Simulation summary

With DFT-r2SCAN, we obtain for a random alloy of (Ta0.238Nb0.762)2C (#164) a mixing energy per atom (ΔE_mix) of -0.8 meV/atom, a mixing enthalpy interaction parameter of -0.007 eV per shared site, a calculated density of 9.45 g cm⁻³ and an excess volume relative to Vegard's law of 0.0 %.
With DFT-HSE06, we obtain for the cubic AlAs(110)/tetragonal InGaAs2(112) [zincblende (110)] heterojunction (remark: not checked against measurements) a valence band lineup (film measured from the substrate) of -0.73 eV and a conduction band lineup (film measured from the substrate) of 0.66 eV.